## monoclinic Al7Pd4Sr3 [C2/m, monoclinic]
r2SCAN results
average net Bader charge per Sr atom: 1.35 e
average net Bader charge per Pd atom: -2.44 e
average net Bader charge per Al atom: 0.82 e